First-principles data

Calculations on a-Ga0.13Ge0.25Se0.62 with r2SCAN (remark: a learned potential made the glass) yield a static dielectric constant of 11.2. With r2SCAN with spin–orbit coupling, we obtain for n-type carriers in C8H6CdCl2N4 (Cmcm, orthorhombic) a Seebeck coefficient at 300 K and a carrier concentration of 1e+18 cm⁻³ of -697 μV/K, a Seebeck coefficient at 300 K and a carrier concentration of 1e+19 cm⁻³ of -498 μV/K, a Seebeck coefficient at 300 K and a carrier concentration of 1e+20 cm⁻³ of -300 μV/K and a Seebeck coefficient at 300 K and a carrier concentration of 1e+21 cm⁻³ of -100 μV/K.